crystal & space group & system & method & remark & result & experiment \\
\hline
tetragonal K$_2$PdCl$_4$(100)/orthorhombic TlAgTe(100) heterostructure & - & - & r²SCAN+rVV10 with HSE06 band edges & - & VBO (film relative to the substrate) -2.34 eV; CBO (film relative to the substrate) -0.17 eV & - \\
CoZnRb$_2$Cs$_4$O$_5$ & Cm, No. 8 & - & r²SCAN+U shifted to the HSE06 gap & - & refractive index (589 nm, 40° from c) 1.87; refractive index along the b axis at 589 nm 1.91; principal refractive index at 589 nm (43° from a) 1.94 & - \\
Cu2InTe2S & Cc & - & r²SCAN+rVV10 & metallic, and in good metals electrons carry most of the heat & B/G 3.29; P-wave velocity V$_P$ 3.84 km s⁻¹; transverse wave speed c$_T$ 1.78 km s⁻¹; mean sound speed 2.01 km s⁻¹; Debye characteristic temperature 205 K; minimum lattice thermal conductivity 0.49 W/(m K) & - \\
ZnBa$_2$SbN & P2$_1$/m, No. 11 & - & HSE06 + spin-orbit coupling & - & relaxation-time-normalized electrical conductivity of the undoped crystal along its most conductive axis at 600 K 0.0026 ×10¹⁸ per Ω m s; relaxation-time-normalized electrical conductivity of the undoped crystal along its most conductive axis at 900 K 0.10 ×10¹⁸ per Ω m s; relaxation-time-normalized conductivity at 600 K (undoped, second-highest principal value) 0.00062 ×10¹⁸ per Ω m s; relaxation-time-normalized conductivity at 900 K (undoped, second-highest principal value) 0.022 ×10¹⁸ per Ω m s; undoped σ/τ along the least conducting axis at 600 K 0.00024 ×10¹⁸ per Ω m s; undoped σ/τ along the least conducting axis at 900 K 0.0083 ×10¹⁸ per Ω m s & - \\
monoclinic hafnium molybdate(110) & C2/c, No. 15 & top layer O, then half a layer of Mo, O, O, 2 O and MoO, from the bulk band edges & DFT-HSE06 & - & surface ionization potential (IP) 10.72 eV & - \\
Ba2Ga7Sn & P-4m2 & - & DFT-r2SCAN & - & DOS at E$_F$ with SOC 0.26 per eV per atom & - \\
bismuth chromium titanium oxide (BiCr$_2$TiO$_8$) & Cmmm, No. 65 & - & r²SCAN+U & - & bulk modulus K 207 GPa & - \\
PbFCl-type NdSF & - & S-on-F antisite defect (S$_\text{F}$) & r²SCAN with HSE06 band edges & further charges may be stable; 4f levels left out & (+/-) charge transition level above the VBM 0.93 eV; (+/-) charge transition level below the CBM 1.22 eV & - \\
magnesium heptaboride & Imma, No. 74 & - & DFT-r2SCAN & - & bulk modulus K 190 GPa & - \\
Ti-Pd-Cu compound TiPd$_5$Cu$_2$ & Pbam, No. 55 & - & DFT-r2SCAN & - & plasma frequency 3.72 eV; rms Fermi velocity ⟨v_F²⟩^(1/2) 4.70 ×10⁵ m/s; ρλ 19.0 ×10⁻¹⁶ Ω m²; lowest Drude plasma frequency 2.81 eV; maximum plasma energy ħω_p 4.71 eV; ρ$_{0λ}$ along the best axis 13.3 ×10⁻¹⁶ Ω m² & - \\
BiInTeS2 & P21/m & - & r²SCAN+rVV10 & - & exfoliation energy (E$_{exf}$) 44.2 meV Å⁻²; exfoliation energy E$_{exf}$ 187 meV/atom; exfoliation energy without layer relaxation 58.4 meV Å⁻² & - \\
lithium tellurite & C2/c, No. 15 & - & DFT-HSE06 & - & electronic part of the relative permittivity (ε$_{el}$) 3.06; refractive index 1.75; Δn 0.119; below-bandgap Fresnel reflectance 0.074; optical polarizability 7.65 Å³ per formula unit & - \\
KBiO3 & Fd-3m & - & DFT-HSE06 & - & calculated bandgap energy 1.09 eV & KBiO3 (phase not stated): band gap = 2.04 eV \\
Y4MgRu3 & P4/mmm & - & DFT-r2SCAN & - & Y-4d N(E$_F$) per eV per Y atom 0.46; Ru-4d N(E$_F$) per eV per Ru atom 0.38 & - \\
K2LiAsBr6 & R-3 & - & r²SCAN+rVV10 & - & electric field gradient V$_{zz}$ at K 0.91 ×10²¹ V/m²; asymmetry parameter of the electric field gradient at K 0.00; modulus of the potassium nuclear quadrupole coupling e²Qq/h 1.33 MHz; highest ν$_{NQR}$(K) 0.664 MHz; electric field gradient V$_{zz}$ at Li 0.009 ×10²¹ V/m²; asymmetry parameter of the electric field gradient at Li 0.00 & - \\
YHS & P$\bar{6}$m2, No. 187 & - & DD-r²SCANH with spin-orbit coupling & - & calculated bandgap energy 2.91 eV & - \\
hexagonal ScMnO$_3$ & - & - & r²SCAN+U, by a search for non-collinear orders & - & net magnetisation with non-collinear spins allowed 0.00 μB per formula unit & - \\
COSe & R3m, No. 160 & in the COS lattice & SevenNet-l3i5+D3(BJ) (machine-learned potential) & - & second-order elastic constant C$_{44}$ 2.25 GPa; Poisson's ratio (Voigt–Reuss–Hill average) 0.291 & - \\
silver bromide (AgBr$_2$) & C2/m, No. 12 & - & DFT-PBEsol & - & intrinsic resistivity at 300 K 80.0 μΩ-cm & - \\
Ca$_3$C$_3$Te & P$\bar{6}$m2, No. 187 & - & r²SCAN+rVV10 & - & cell volume per atom 20.2 A^3/atom & - \\
cobalt phosphoselenide & Pbca, No. 61 & - & DFT-HSE06 & - & calculated minimum direct band gap 1.79 eV; calculated band gap including spin-orbit coupling 1.47 eV & - \\
Rb2BiHBr6 & Cm & - & r²SCAN+rVV10 shifted to the HSE06 gap & - & principal refractive index at 589 nm (62° from a) 1.97; refractive index along the b axis at 589 nm 2.01; refractive index (589 nm, 19° from c) 2.16 & - \\
Y-Pt-Au-Al compound Y$_2$PtAuAl$_4$ & Amm2, No. 38 & - & DFT-r2SCAN & - & reflectivity (450 nm) 54 %; reflectivity (550 nm) 55 %; reflectivity (633 nm) 56 %; reflectivity (650 nm) 56 % & - \\
gold aluminum selenide (AuAlSe$_2$) & P4$_2$/m, No. 84 & - & DFT-HSE06 & - & calculated minimum direct energy gap 4.082 eV & - \\